| formula | space group | functional | result |
|---|---|---|---|
| SrRu4Sb12 | Im-3 | PBEsol, quasi-harmonic to first order, at constant pressure, with the electrons' part, if any | molar heat capacity Cp at 300 K using the PBEsol functional 418 J/(mol K) |
| Ge₂O₇SrZn₂ | Cmcm, orthorhombic | r2SCAN, quasi-harmonic to first order, at constant pressure, with the electrons' part, if any | constant-pressure heat capacity Cp at 300 K computed with the r2SCAN functional 228 J/(mol K) |
| BaVO3F | Pnma | r2SCAN, harmonic, at constant volume | Cv (r2SCAN, harmonic, T = 298 K) 118.2 J/(mol K) |
| Cu₃P₈Si₅ | C2, monoclinic | a learned potential, quasi-harmonic to first order, at constant pressure, on a structure that the potential relaxed and DFT didn't | MLIP-predicted specific heat at constant pressure at 300 K 330 J/(mol K) |